Simulation summary

We ran GGA-PBE on SnInMn (No. 129) and found that its cell volume V (Z = 2) is 130.9 Å³. We ran MACE-MPA-0 (machine-learned potential) on silver selenate (No. 70) (remark: doubtful: it relaxed to a cell whose proportions differ from the given one's by over 8%) and found that its cell volume V is 882.5 Å³ and its number of formula units Z is 8.